Computed values

Q: What does r2SCAN meta-GGA give for MnCo6As4 (space group P-6m2)?
A: The density of electronic states at ε_F is 0.42 per eV per atom.

Q: What does r²SCAN+rVV10 give for ZnCdMg2S4 (space group I-42m, No. 121)?
A: The shear modulus G is 22 GPa and the elastic modulus (E) is 59 GPa.

Task: estimate the GW (G₀W₀@HSE06) result for BaSn2O3 (space group C2/c) (at 2 GPa).
Answer: theoretical energy gap 2.3 eV

Q: What does r²SCAN+U+rVV10 give for Cs2MnVBr6 (space group Fm-3m)?
A: The density-of-states mass of conduction electrons is 0.89 mₑ, the electron effective density of states (Nc) at 300 K is 2.1e+19 cm^-3, the energy separation to the next conduction band of the same spin is 1.17 eV, the energy separation to the opposite-spin conduction band minimum is 0.85 eV, the hole effective mass m_p* is 4.0 mₑ and the density of states effective mass of holes is 9.0 mₑ.

Task: estimate the r²SCAN+U and HSE06 result for CrAlCa2O5 (space group Ima2, No. 46).
Answer: optical dielectric constant 3.56, lattice contribution to the static dielectric constant 8.60, refractive index 1.89, birefringence Δn 0.084, reflectance in the transparent region below the gap 0.094 and electronic polarisability 11.6 Å³ per formula unit

Task: estimate the r2SCAN meta-GGA result for ScCo4Al (space group F-43m).
Answer: Sc 3d projected DOS at the Fermi level (states/eV per Sc atom) 0.34, Co 3d projected DOS at the Fermi level (states/eV per Co atom) 1.38 and Al 3p projected DOS at the Fermi level (states/eV per Al atom) 0.32

Q: What does G₀W₀@r²SCAN (with r²SCAN's spin-orbit coupling added) give for CdMg2TeSe2 (space group Cmc21, No. 36)?
A: The theoretical spin-orbit-corrected G0W0 minimum direct gap is 3.28 eV and the theoretical G₀W₀+SOC gap difference E_g(direct) − E_g(fundamental) is 0.00 eV.

Q: What does r2SCAN meta-GGA give for Hg2Ba (space group P6/mmm, No. 191)?
A: The Ba 5d projected DOS at the Fermi level (states/eV per Ba atom) is 1.24 and the Hg 5d projected DOS at the Fermi level (states/eV per Hg atom) is 0.010.

Task: estimate the r2SCAN meta-GGA result for TiNb2Ir3 (space group Cmmm).
Answer: imaginary part of the dielectric constant due to interband transitions at 0.5 eV 64, imaginary part of the dielectric constant due to interband transitions at 0.75 eV 49, imaginary part of the dielectric constant due to interband transitions at 1 eV 33, imaginary part of the dielectric constant due to interband transitions at 1.25 eV 13, imaginary part of the dielectric constant due to interband transitions at 1.5 eV 16 and imaginary part of the dielectric constant due to interband transitions at 2 eV 27

Task: estimate the r2SCAN meta-GGA result for Ga4Ni5La2 (space group Fmmm, No. 69).
Answer: shear modulus G 38.6 GPa, elastic modulus (E) 103 GPa, transverse contraction ratio 0.34, crystal density 7.64 g/cm³, bulk modulus under hydrostatic loading 104 GPa and A_U 0.80

Task: estimate the r2SCAN meta-GGA result for Zn2PdCa (space group Pnma, No. 62).
Answer: bare plasma frequency ω_pl 3.92 eV, rms Fermi velocity ⟨v_F²⟩^(1/2) 4.92 ×10⁵ m/s, ρ_0 × λ 17.1 ×10⁻¹⁶ Ω m², lowest Drude plasma frequency 3.34 eV, max. plasma freq. 4.57 eV and ρλ product along the best axis 13.2 ×10⁻¹⁶ Ω m²

Task: estimate the r²SCAN+rVV10 result for an AlB2-type YSi2(11-20)/fluorite-type PtIn2(111) stack.
Answer: work of separation 1.45 J/m², shortest interatomic distance across the interface 2.39 Å and contact potential difference Φ(YSi2) − Φ(PtIn2) -0.487 eV

Q: What does r²SCAN+DMFT at 600 K with a fixed double counting give for TiVFe4Si2 (space group R-3m) (double counting: fixed, bands: r2scan, kelvin: 600)?
A: The resistivity change with the assumed scattering rate scaled by 0.1 is 68 %.

Q: What does r²SCAN + SOC give for Ag2Si2O5 (space group Pbcn, No. 60)?
A: The thermoelectric power of the undoped crystal at 900 K is -799 μV K⁻¹.

Q: What does MN12-L give for HfW2Si2C5 (space group P3m1, No. 156)?
A: The density of states within about 0.2 eV of the Fermi energy is 0.497 states/eV per atom.

Task: estimate the r2SCAN meta-GGA result for Ta6Nb (space group R-3).
Answer: mean atomic volume 18 Å³ per atom

Q: What does r²SCAN+rVV10 give for a tetragonal CuGaTe2(103)/trigonal Te(10-10) stack?
A: The work of separation is 0.34 J/m², the shortest interatomic distance across the interface is 2.50 Å and the interfacial dipole energy is 0.26 eV.

Q: What does HSE06 hybrid DFT give for the half-Heusler BiNiDy (100) surface (top layer DyBi, then Ni, from the bulk band edges) (remark: 4f levels left out)?
A: The surface EA is 3.1 eV.

Q: What does DD-r²SCANH give for ZnAlBO4 (space group I-4) (at 8 GPa)?
A: The theoretical energy gap is 8.4 eV.

Task: estimate the r²SCAN + SOC result for VTl2RbI6 (space group R3, No. 146).
Answer: total spin magnetisation (μ₀M_spin) 0.05 T

Task: estimate the r²SCAN+rVV10 result for Na2Ni(C3H2O3N3)4·6H2O (space group P-1, No. 2).
Answer: mean atomic volume 9 Å³ per atom

Q: What does r2SCAN meta-GGA give for SnZnP2O7 (space group P-1, No. 2)?
A: The average self-force constant of Zn is 177 N/m, the average self-force constant of Sn is 139 N/m, the average self-force constant of P is 991 N/m and the average self-force constant of O is 349 N/m.

Task: estimate the HSE06 hybrid DFT result for conduction-band electrons in SnCuSm (space group P63mc, No. 186).
Answer: (PF/τ)_max (300 K) 2.2 ×10¹⁰ W/(m K² s), (PF/τ)_max (600 K) 8.3 ×10¹⁰ W/(m K² s) and (PF/τ)_max (900 K) 15 ×10¹⁰ W/(m K² s)

Task: estimate the r2SCAN meta-GGA result for TiHfBa2N4 (space group P4mm, No. 99) (temperature: 300 K).
Answer: lattice thermal conductivity κ_L 6.8 W m⁻¹ K⁻¹, lattice thermal conductivity κ_pure of isotopically pure material 6.8 W m⁻¹ K⁻¹, phonon thermal conductivity for a grain size of 100 nm 4.8 W m⁻¹ K⁻¹, phonon thermal diffusivity 3.4 mm²/s, volumetric specific heat at constant volume 1.98 MJ/(m³ K) and heat-capacity-weighted phonon–phonon linewidth in per cent of frequency 1.6